Computed values

La2NiInO6 (P21/c); r2SCAN+U; crystallographic density D_x: 7.07 g/cm^3; energy above the lowest-energy combination of other phases: 57 meV atom⁻¹
ScMo₃N₆ (P6₃22, no. 182); r²SCAN; crystallographic density D_x: 5.87 g/cm^3; cohesive energy E_c: 5.58 eV/atom; N(E_F): 0.65 per eV per atom
Fe2InSe2 (I4/mmm); GGA-PBEsol; crystallographic density D_x: 6.741 g/cm^3; average nearest-neighbor distance ⟨d_NN⟩: 2.598 Å; a-axis length: 3.590 Å; unit cell dimension c: 14.70 Å; average In-site bond length (12 nearest neighbors): 3.363 Å
CaLaAsTe (P4/mmm, no. 123); r2SCAN+rVV10; crystallographic density D_x: 5.15 g/cm^3; energy above the lowest-energy combination of other phases: 78 meV atom⁻¹; cohesive energy E_c: 4.80 eV/atom
CuV2O6 (P-1); r²SCAN; crystallographic density D_x: 3.93 g/cm^3; energy above the lowest-energy combination of other phases: -5 meV atom⁻¹; cohesive energy E_c: 5.49 eV/atom
LaYMn₄Si₄ (P4/mmm, no. 123); r²SCAN; crystallographic density D_x: 5.26 g/cm^3; energy above the lowest-energy combination of other phases: 4 meV atom⁻¹; cohesive energy E_c: 4.59 eV/atom; N(E_F): 0.53 per eV per atom
Na₄Rh₂As₄H (P4/mnc, no. 128); r2SCAN+rVV10; crystallographic density D_x: 5.35 g/cm^3; energy above the lowest-energy combination of other phases: 65 meV atom⁻¹; cohesive energy E_c: 3.28 eV/atom; N(E_F): 0.27 per eV per atom
Sc2GeTe (R3m), no spin; r2SCAN+rVV10; crystallographic density D_x: 5.15 g/cm^3; cohesive energy E_c: 4.86 eV/atom; N(E_F): 0.166 per eV per atom
Dy₄MgRu (F4̄3m, no. 216); r²SCAN; crystallographic density D_x: 8.11 g/cm^3; N(E_F): 0.94 per eV per atom
amorphous Ge34Sn13Se53; r2SCAN+rVV10 (remark: a learned potential made the glass); dens.: 4.970 g/cm^3; Young's modulus: 26.120 GPa; average CN: 2.907; average bond distance: 2.557 Å; energy of formation ΔE_f: -0.209 eV/atom
CaPt₃P₂F₂ (C2/m, no. 12); r²SCAN; crystallographic density D_x: 9.73 g/cm^3; energy above the lowest-energy combination of other phases: 101 meV atom⁻¹; cohesive energy E_c: 5.29 eV/atom; N(E_F): 0.21 per eV per atom
ordered Sn₀.₇₅Ge₀.₂₅S (R3m, no. 160); GGA-PBEsol; crystallographic density D_x: 4.970 g/cm^3; average nearest-neighbor distance ⟨d_NN⟩: 2.645 Å; a-axis length: 8.126 Å; unit cell dimension c: 9.764 Å; average S-site bond length (6 nearest neighbors): 2.861 Å